DFT results

Cl5 Mn1 Sr1 in No. 15
functional: r2SCAN+U+rVV10
average partial charge on strontium by Bader partitioning: 1.65 e
average partial charge on manganese by Bader partitioning: 1.60 e
average partial charge on chlorine by Bader partitioning: -0.65 e

Au1 H5 Na2 in No. 107
functional: MS2
atomic volume: 12.3 Å³ per atom

Pb1 S2 Sn1 in No. 12, (010) face, film thickness 4.1 Å
functional: HISS
calculated min. direct gap: 2.479 eV

Cu1 In1 Mg2 Se4 in No. 31
functional: HSE
ΔH_f: -0.99 eV per atom